According to BEEF-vdW, BeCd3Te2Se2 (Cmm2) has a polycrystalline transverse sound velocity of 1.795 km s⁻¹ and a Debye temperature ΘD from the average sound velocity of 193.0 K. At the r2SCAN+D3(BJ)-ATM level, a neutral B-site vacancy in RbZn2BO3Br2 (R32) (36 atoms per supercell, pure elements as reference) (remark: doubtful: it includes the strain energy of another functional's geometry) shows a formation energy E_f of 11.2 eV. According to r2SCAN+U+rVV10 shifted to the HSE06 gap, LiSrMnCl6 (C2) has a n(0) of 1.88, a high-frequency dielectric constant of 3.52, a n at 589 nm of 1.79, a long-wavelength refractive-index anisotropy of 0.224, a birefringence (λ = 589 nm) of 0.275 and a photon energy hν at the 1 per micron onset of direct absorption of 1.85 eV. According to r²SCAN, the (010) surface of NaBH3 (P-1) (film thickness 12.7 Å) has a surface ionization potential (IP) of 5.0 eV. According to HSE, BaCa2MnCl8 (P2/m) has a largest unsigned sphere-projected magnetic moment among manganese sites of 4.51 μ_B. According to r²SCAN, Mn3Ni4Sn (R-3m) has a max. atomic-sphere spin moment ms of 3.76 μ_B. At the r²SCAN level, Bi2InRhO6 (P21/c) shows a Vzz(Bi) of 13.5 ×10²¹ V/m², an asymmetry parameter of the electric field gradient at Bi of 0.85, a magnitude of the Bi quadrupole coupling constant of 138 MHz, a highest Bi NQR frequency of 21.5 MHz, a Vzz(In) of -7.07 ×10²¹ V/m² and an asymmetry parameter of the electric field gradient at In of 0.68. At the r²SCAN level, Ti4MoCu3 (P4/mmm) (-1.6% axial strain in the [100] direction) shows an average volume per atom of 15 Å³ per atom. According to r²SCAN, La2Pd4Cu3 (Cmce) has a formation energy from the elements of -0.5 eV/atom. According to r²SCAN, BaAg3 (Pnma) has an ε2 at 0.5 eV excluding the intraband (Drude) term of 61, an ε2 at 0.75 eV excluding the intraband (Drude) term of 40, an ε2 at 1 eV excluding the intraband (Drude) term of 29, an ε2 at 1.25 eV excluding the intraband (Drude) term of 19, an ε2 at 1.5 eV excluding the intraband (Drude) term of 15 and an ε2 at 2 eV excluding the intraband (Drude) term of 14. At the r2SCAN+rVV10 level, Cs2Pt3S4 (Fmmm) (at 600 K) shows a median group velocity vg of the heat carriers in the most thermally resistive direction of 0.86 km s⁻¹ and a κ-weighted median phonon lifetime for transport along the least conductive direction of 12 ps. At the SevenNet-0 (machine-learned potential) level, CdZn6S7 (R3m) shows an average volume per atom of 21 Å³ per atom. At the r2SCAN+rVV10 level, NaPbAcCl6 (P42nm) shows a mean Bader atomic volume of sodium of 9.3 Å^3, a mean Bader atomic volume of lead of 24.4 Å^3, a mean Bader atomic volume of actinium of 25.0 Å^3 and a mean Bader atomic volume of chlorine of 37.2 Å^3. According to PBEsol+D3, ZnN4H8Cl2 (C2/m) has a theoretical electronic band gap of 4.7 eV. According to HSE06 with spin–orbit coupling, negative charge carriers (e⁻) in ZnBe2Se3 (Cc) has a Seebeck coefficient S at T = 600 K and doping concentration 1e+18 cm⁻³ of -536 μV/K, a Seebeck coefficient S at T = 600 K and doping concentration 1e+19 cm⁻³ of -343 μV/K, a Seebeck coefficient S at T = 600 K and doping concentration 1e+20 cm⁻³ of -174 μV/K and a Seebeck coefficient S at T = 600 K and doping concentration 1e+21 cm⁻³ of -54 μV/K. According to r²SCAN, Np-237 Moessbauer spectrometry of Li2Mg3NpS6 (C2/m) has a δIS (Np, rel. to NpAl2) of -4 mm/s. At the r2SCAN+rVV10 level, CrPS4 (chromium phosphorus tetrasulfide) (C2/m) shows a formation energy from the elements of -0.6 eV/atom. At the r²SCAN level, Ti at the Si position in K2NiF4-type calcium orthosilicate (on 1 of 5 sublattice sites) shows a length of lattice vector a of 3.609 angstrom, a c of 11.72 angstrom, a mean distance between the dopant and its 6 nearest neighbours of 1.919 angstrom and a relative change in volume per atom of 3.140 %. At the r2SCAN+rVV10 level, amorphous Si52Al48 oxynitride with 20% N (remark: a learned potential made the glass; this method failed its lab check; its conductivities tend to be low) shows a thermal conductivity at 100 K from Allen-Feldman theory of 0.455 W/(m·K), a thermal conductivity at 150 K from Allen-Feldman theory of 0.695 W/(m·K), a thermal conductivity at 200 K from Allen-Feldman theory of 0.874 W/(m·K), a thermal conductivity at 250 K from Allen-Feldman theory of 1.01 W/(m·K), a thermal conductivity at 400 K from Allen-Feldman theory of 1.24 W/(m·K) and a thermal conductivity at 500 K from Allen-Feldman theory of 1.32 W/(m·K). At the HSE level, C on O's site in Pb3GeO5 (P21) (site 2a at 0.2 0.54 0.4) shows a (4+/2+) level relative to the valence band maximum of 0.57 eV, a (4+/2+) level's depth below the conduction band minimum of 2.73 eV, a (2+/+) level relative to the valence band maximum of 1.68 eV, a (2+/+) level's depth below the conduction band minimum of 1.62 eV, a (-/2-) level relative to the valence band maximum of 2.08 eV and a (-/2-) level's depth below the conduction band minimum of 1.22 eV. According to r2SCAN+rVV10, Cs4ZnP2 (R-3m) has a formation energy from the elements of -0.5 eV/atom. According to r²SCAN, CsCaCuH4 (P21/m) has a modulus of elasticity in shear of 12.9 GPa, a Young's modulus of 32.9 GPa, a Poisson's ratio of 0.27, a density ρ of 3.49 g/cm³, a modulus of hydrostatic compression of 23.7 GPa and a universal anisotropy index A^U of 1.3. According to rVV10, 1T-tantalum disulphide (+2.4% axial strain in the [11-20] direction) has a theoretical electronic band gap of 0.0 eV. At the GGA-PBEsol level, PtAgCu2Al6 (P3m1) shows an average volume per atom of 16 Å³ per atom.